[r²SCAN] η-MgZn2: plasma frequency along the a axis = 5.3 eV, ωp (E ∥ c) = 5.3 eV
[r²SCAN] Hf2Nb2Zn in I4/mmm: plasma frequency along the a axis = 5.9 eV, ωp (E ∥ c) = 3.4 eV
[r²SCAN] ordered Hf0.25Ti0.75N in Pm-3m, no. 221: ħω_p = 7.6 eV, square root of the mean-square Fermi velocity = 0.74 ×10⁶ m/s, N_↑(EF) + N_↓(EF) = 0.42 per eV per atom, electron-phonon coupling parameter λep = 0.87, electron–phonon transport coupling constant λtr = 1.20, λtr-weighted median phonon energy = 24 meV
[r²SCAN] intermetallic TmPtIn in P-62m, no. 189: ħω_p = 4.0 eV, square root of the mean-square Fermi velocity = 0.44 ×10⁶ m/s, N_↑(EF) + N_↓(EF) = 0.69 per eV per atom, electron-phonon coupling parameter λep = 0.52, electron–phonon transport coupling constant λtr = 0.53, λtr-weighted median phonon energy = 11 meV
[r²SCAN] AlB2-type vanadium diboride: ħω_p = 6.2 eV, square root of the mean-square Fermi velocity = 0.53 ×10⁶ m/s, logarithmic average phonon frequency ω_log = 44 meV, α²F(ω)/ω-weighted RMS phonon energy = 54 meV, product λ⟨ω²⟩ of electron-phonon coupling strength and mean-square phonon energy = 900 meV², phonon energy ħω where cumulative λ(ω) reaches λ/2 = 36 meV
[PBEsol + SOC] intermetallic HfCuSn in P63mc, no. 186: ħω_p = 2.9 eV, square root of the mean-square Fermi velocity = 0.42 ×10⁶ m/s, logarithmic average phonon frequency ω_log = 12 meV, α²F(ω)/ω-weighted RMS phonon energy = 14 meV, product λ⟨ω²⟩ of electron-phonon coupling strength and mean-square phonon energy = 53 meV², phonon energy ħω where cumulative λ(ω) reaches λ/2 = 12 meV
[r²SCAN] intermetallic Ni2CuAl in P4/mmm, no. 123: ħω_p = 4.1 eV, square root of the mean-square Fermi velocity = 0.58 ×10⁶ m/s, N_↑(EF) + N_↓(EF) = 0.21 per eV per atom, electron-phonon coupling parameter λep = 0.11, electron–phonon transport coupling constant λtr = 0.14, λtr-weighted median phonon energy = 19 meV
[r²SCAN] intermetallic CaMgAg in Pnma, no. 62: ħω_p = 4.8 eV, square root of the mean-square Fermi velocity = 0.65 ×10⁶ m/s, logarithmic average phonon frequency ω_log = 13 meV, α²F(ω)/ω-weighted RMS phonon energy = 17 meV, product λ⟨ω²⟩ of electron-phonon coupling strength and mean-square phonon energy = 71 meV², phonon energy ħω where cumulative λ(ω) reaches λ/2 = 15 meV
[r²SCAN] intermetallic Ta2MoRh in Fm-3m, no. 225: ħω_p = 5.3 eV, square root of the mean-square Fermi velocity = 0.46 ×10⁶ m/s, logarithmic average phonon frequency ω_log = 15 meV, α²F(ω)/ω-weighted RMS phonon energy = 16 meV, product λ⟨ω²⟩ of electron-phonon coupling strength and mean-square phonon energy = 200 meV², phonon energy ħω where cumulative λ(ω) reaches λ/2 = 14 meV
[PBEsol] gadolinium tin oxide (GdSnO) in P4/nmm, no. 129: plasma energy of the carriers of each spin = 3.4 eV, density of states at the Fermi level per spin = 0.10 per eV per atom, EPC constant λ (each spin) = 0.47, transport electron-phonon coupling constant for each spin channel = 0.58
[PBEsol] Mn3Al5 in I4/mmm: spin-resolved plasma frequency (majority channel) = 1.8 eV, density of states at the Fermi energy in the majority spin channel = 0.11 per eV per atom, EPC constant λ (majority spin) = 0.11, spin-resolved λtr for the majority channel = 0.11, spin-resolved plasma frequency (minority channel) = 2.2 eV, minority-spin density of states at the Fermi level = 0.20 per eV per atom
[r²SCAN] Mo2C in P-31m: plasma frequency along the a axis = 4.7 eV, ωp (E ∥ c) = 4.6 eV